Calculated properties

Li2ScMnSe4 (P2/m)
functional: DFT (LDA)
remark: doubtful: it includes the strain energy of another functional's geometry
enthalpy of formation: -1.1 eV per atom

BaRhCuSb2 (P4/nmm)
functional: DFT-r2SCAN
resistivity–mean free path product along the worst axis: 34.7 ×10⁻¹⁶ Ω m²

Ca3ZnO4 (Pmn2_1)
functional: DFT-r2SCAN
r²SCAN bandgap excluding SOC: 2.93 eV

Rh(111) on MoB(110) (α-MoB structure)
functional: r2SCAN+rVV10
interlayer distance at the interface: 1.67 Å

Na3Fe2Cl8 (C2/m)
functional: r2SCAN+U+rVV10
enthalpy of formation: -1.5 eV per atom

BaCo2(PO4)2 (R-3)
functional: r2SCAN+U
rms displacement of Ba along c at 298 K: 0.106 Å
rms displacement of Ba perpendicular to c at 298 K: 0.093 Å
rms displacement of Co along c at 298 K: 0.092 Å
rms displacement of Co perpendicular to c at 298 K: 0.068 Å
rms displacement of P along c at 298 K: 0.076 Å
rms displacement of P perpendicular to c at 298 K: 0.063 Å

Cs3NdSm2Te6 (C2/m)
functional: r2SCAN+rVV10 shifted to the HSE06 gap
long-wavelength limit of the optical refractive index n∞: 2.48
high-frequency dielectric constant ε∞: 6.15
n at 589 nm: 2.81
optical birefringence (λ → ∞): 0.129
refractive-index anisotropy at 589 nm: 0.253
direct absorption edge (α = 1 μm⁻¹): 2.63 eV

Fe5B3(110) surface (I4/mcm), terminated by a half layer of B over 2 Fe
functional: DFT-r2SCAN
work function Φ: 4.4 eV

Cs2NaPuBr6 (Fm-3m)
functional: r2SCAN+rVV10
enthalpy of formation: -2.0 eV per atom

BiAlO3(11-20) deposited on titanium dioxide (100) (P4_2/mnm)
functional: r2SCAN+rVV10
work of separation: 2.01 J/m2
shortest distance across the interface: 1.84 Å
interface dipole: -0.531 eV

InFeF6 (P-1), -1% uniaxial strain parallel to [11-20]
functional: r2SCAN+rVV10
average volume per atom: 13 Å³/atom

ordered CuSiAs1.5P0.5 (C2)
functional: DFT-r2SCAN
average vibrational frequency of the copper atoms: 158 cm^-1
average vibrational frequency of the silicon atoms: 315 cm^-1
average vibrational frequency of the arsenic atoms: 170 cm^-1
average vibrational frequency of the phosphorus atoms: 294 cm^-1

Sr5(AsO4)3F (P6_3/m)
functional: DFT-r2SCAN
K0: 76 GPa

Ba2MgHfSe5(010) surface (Cmc2_1), terminated by a half layer of Se over Mg, from the bulk band edges
functional: r2SCAN+rVV10
surface ionization energy: 6.1 eV

Mn2AuC (R-3m)
functional: DFT-r2SCAN
imaginary part of the interband dielectric function at 0.5 eV: 148
imaginary part of the interband dielectric function at 0.75 eV: 77
imaginary part of the interband dielectric function at 1 eV: 61
imaginary part of the interband dielectric function at 1.25 eV: 31
imaginary part of the interband dielectric function at 1.5 eV: 22
imaginary part of the interband dielectric function at 2 eV: 20

SrCa2N2(11-20) surface (P-3m1), 9.8 Å thick film
functional: PBEsol+D3
surface electron affinity (EA): 1.2 eV

Fr2HgF5 (P4/mmm)
functional: r2SCAN shifted to the HSE06 gap
long-wavelength limit of the optical refractive index n∞: 1.63
high-frequency dielectric constant ε∞: 2.65
n at 589 nm: 1.73
optical birefringence (λ → ∞): 0.163
refractive-index anisotropy at 589 nm: 0.291
direct absorption edge (α = 1 μm⁻¹): 2.22 eV

MnSbSe4 (C2/m)
functional: r2SCAN+rVV10
largest sphere-integrated spin magnetic moment: 3.16 μ_B

Al in place of Si at the interface of CoSi2(111) on Si(111), type A, 0.65×10¹⁴ per cm²
functional: DFT-r2SCAN
remark: an idealized interface; this method failed its lab check
change in n-type Schottky barrier height (doped − undoped): -0.03 eV

CaV0.375Sn0.625O3 (Pnma), random alloy
functional: r2SCAN+U
ΔE_mix: 23.1 meV per atom
regular solution parameter Ω: 0.492 eV per shared site
mass density: 5.10 g cm⁻³

USbAs (P4/nmm)
functional: DFT-r2SCAN
remark: metallic, and in good metals electrons carry most of the heat
Pugh ratio (K/G): 1.59
longitudinal sound velocity: 3.84 km/s
S-wave velocity VS: 2.25 km/s
mean sound velocity vm: 2.49 km/s
ΘD: 254 K
minimum lattice thermal conductivity: 0.54 W m⁻¹ K⁻¹

NiPdZnIn (F-43m)
functional: DFT-r2SCAN
mean atoms-in-molecules (AIM) basin volume for Ni: 13.5 Å^3
mean atoms-in-molecules (AIM) basin volume for Pd: 17.5 Å^3
mean atoms-in-molecules (AIM) basin volume for Zn: 12.3 Å^3
mean atoms-in-molecules (AIM) basin volume for In: 15.4 Å^3

Y3ZnAl3Sn2 (P-62m)
functional: DFT-r2SCAN
free-carrier plasma frequency: 3.16 eV
rms band velocity at the Fermi level: 4.57 ×10⁵ m/s
electrical resistivity times electron MFP: 24.4 ×10⁻¹⁶ Ω m²
minimum plasma frequency: 2.97 eV
largest principal value of ωp: 3.24 eV
best-axis ρλ: 23.9 ×10⁻¹⁶ Ω m²

InGa3Se4 (Cm)
functional: r2SCAN+D3(BJ)
average volume per atom: 26 Å³/atom

Fe2Rh6B (Fm-3m)
functional: r2SCAN with spin–orbit coupling
mL(Fe) with spins along the a direction: 0.057 μ_B
mL(Rh) with spins along the a direction: 0.011 μ_B

Cu2SiTe4 (I-42m)
functional: r2SCAN+rVV10
electric field gradient (EFG) Vzz at tellurium nuclei: 33.0 ×10²¹ V/m²
asymmetry parameter η of the Te EFG tensor: 0.05

Mg5SeS4 (I4/mmm), S on Se's site
functional: DD-RSH-CAM
remark: further charges may be stable
(0/+2) CTL above the VBM: 0.31 eV
(0/+2) CTL below the CBM: 3.80 eV

RbScGeCl6 (P312), (10-10) biaxial strain, ε = -1.5%
functional: DFT-HSE06
softest optical mode frequency at q = 0 (negative if unstable): 16.23 cm^-1

IrRhZnAl (P-43m)
functional: DFT-HSE06
calculated band gap Eg: 0.0 eV

Mg5Pt10Si16 (F-43m)
functional: DFT-r2SCAN
modulus of rigidity: 69.4 GPa
modulus of elasticity: 179 GPa
Poisson's ratio σ: 0.29
mass density: 8.36 g cm⁻³
B: 142 GPa
AU: 0.03

ordered Hf0.25Zr0.75Mn2 (R3m)
functional: DFT-r2SCAN
electric field gradient (EFG) Vzz at hafnium nuclei: 3.17 ×10²¹ V/m²
asymmetry parameter η of the Hf EFG tensor: 0.50
magnitude of CQ(Hf): 259 MHz
highest Hf NQR frequency: 54.0 MHz

Cs3Bi3NpSe8 (R-3m)
functional: r2SCAN+rVV10
Np spin moment magnitude (with SOC): 2.91 μ_B